Computed values

r²SCAN+SOC gives orthorhombic Fe4RhAl5 in Pmmm, #47 a magnetic anisotropy energy density of 0.91 MJ/m³ and a magnetocrystalline energy of 0.18 meV per magnetic atom. r²SCAN+SOC gives Hf2Co3Ga in P63/mmc a magnetic anisotropy energy density of -2.31 MJ/m³ and a magnetocrystalline energy of -0.41 meV per magnetic atom. r²SCAN+SOC gives triclinic ZnCrP2O7 in P-1, #2 a magnetic anisotropy energy density of 0.52 MJ/m³, a magnetocrystalline energy of 0.40 meV per magnetic atom, an anisotropy field B_a of 3.5 T, a κ (magnetic hardness) of 2.13, a theoretical (BH)_max of 29 kJ/m³ and a spin-only magnetisation of 0.38 T. r²SCAN+SOC predicts that Zr2Mn2Sn in Cmmm has a magnetic anisotropy energy density of 0.33 MJ/m³ and a magnetocrystalline energy of 0.10 meV per magnetic atom. r²SCAN+SOC predicts that MnBr2 in R-3m has a magnetic anisotropy energy density of -0.30 MJ/m³ and a magnetocrystalline energy of -0.15 meV per magnetic atom. r²SCAN+SOC gives tetragonal Co3Pt in P4/mmm, #123 a magnetic anisotropy energy density of -2.22 MJ/m³, a magnetocrystalline energy of -0.22 meV per magnetic atom and a spin-only magnetisation of 1.48 T. As measured, Co3Pt (hexagonal, P63/mmc) has a saturation magnetisation of 1.4 T. As measured, Co3Pt (phase not stated) has a magnetic anisotropy constant of 2 MJ/m³ (K1). r²SCAN+SOC predicts that monoclinic Na3AlCr2S6 in C2/m, #12 has a magnetic anisotropy energy density of 0.0002 MJ/m³, a magnetocrystalline energy of 0.0001 meV per magnetic atom and a spin-only magnetisation of 0.33 T. r²SCAN+SOC gives orthorhombic Zr6Co5Ru in Cmmm, #65 a magnetic anisotropy energy density of 0.0091 MJ/m³ and a spin-only magnetisation of 0.30 T. r²SCAN+SOC gives tetragonal MnZn2 in I4/mmm, #139 a magnetic anisotropy energy density of -0.87 MJ/m³, a magnetocrystalline energy of -0.23 meV per magnetic atom and a spin-only magnetisation of 1.03 T. r²SCAN+SOC predicts that YFeNi2 in R-3m has a magnetic anisotropy energy density of -1.29 MJ/m³, a magnetocrystalline energy of -0.16 meV per magnetic atom and a spin-only magnetisation of 0.64 T. r²SCAN+SOC predicts that monoclinic V(BF4)2 in C2/c, #15 has a magnetic anisotropy energy density of 0.011 MJ/m³, a magnetocrystalline energy of 0.011 meV per magnetic atom and a spin-only magnetisation of 0.23 T. r²SCAN+SOC predicts that tetragonal MgHfCo2 in P4/mmm, #123 has a magnetic anisotropy energy density of 2.22 MJ/m³ and a magnetocrystalline energy of 0.42 meV per magnetic atom. r²SCAN+SOC gives VPtSi in P63/mmc a magnetic anisotropy energy density of 6.58 MJ/m³ and a magnetocrystalline energy of 1.7 meV per magnetic atom. r²SCAN+SOC gives rhombohedral ZnMnSn2O6 in R3, #146 a magnetic anisotropy energy density of 0.027 MJ/m³ and a magnetocrystalline energy of 0.020 meV per magnetic atom. r²SCAN+SOC gives BaFe2Al9 in P6/mmm a magnetic anisotropy energy density of 0.053 MJ/m³ and a magnetocrystalline energy of 0.036 meV per magnetic atom. r²SCAN+SOC gives tetragonal BaCoRhP2 in I-4m2, #119 a magnetic anisotropy energy density of -0.22 MJ/m³ and a magnetocrystalline energy of -0.13 meV per magnetic atom. r²SCAN+SOC gives KLiRuF6 in P312 a magnetic anisotropy energy density of -8.55 MJ/m³, a magnetocrystalline energy of -7.3 meV per magnetic atom and a spin-only magnetisation of 0.17 T. r²SCAN+SOC gives tetragonal FePd9Cu2 in P4/mmm, #123 a magnetic anisotropy energy density of -0.66 MJ/m³ and a magnetocrystalline energy of -0.71 meV per magnetic atom. r²SCAN+SOC gives orthorhombic FrLuMnSe3 in Cmcm, #63 a magnetic anisotropy energy density of 0.15 MJ/m³ and a magnetocrystalline energy of 0.16 meV per magnetic atom. r²SCAN+SOC gives monoclinic Ni2Rh3Pt4 in C2/m, #12 a magnetic anisotropy energy density of 1.88 MJ/m³, a magnetocrystalline energy of 0.29 meV per magnetic atom, an anisotropy field B_a of 9.2 T, a κ (magnetic hardness) of 3.00, a theoretical (BH)_max of 52 kJ/m³ and a spin-only magnetisation of 0.51 T. r²SCAN+SOC gives huebnerite manganese tungstate a magnetic anisotropy energy density of 0.084 MJ/m³ and a magnetocrystalline energy of 0.037 meV per magnetic atom. r²SCAN+SOC gives rhombohedral Mn4FeCo10Si5 in R-3m, #166 a magnetic anisotropy energy density of -0.0050 MJ/m³, a magnetocrystalline energy of -0.0004 meV per magnetic atom and a spin-only magnetisation of 1.39 T. r²SCAN+SOC gives orthorhombic Sc4Co3Pt in Pmmm, #47 a magnetic anisotropy energy density of 0.14 MJ/m³, a magnetocrystalline energy of 0.038 meV per magnetic atom and a spin-only magnetisation of 0.10 T. r²SCAN+SOC predicts that tetragonal Co4PdPt4 in I4/mmm, #139 has a magnetic anisotropy energy density of 3.55 MJ/m³, a magnetocrystalline energy of 0.67 meV per magnetic atom, an anisotropy field B_a of 9.8 T, a κ (magnetic hardness) of 2.31, a theoretical (BH)_max of 166 kJ/m³ and a spin-only magnetisation of 0.91 T.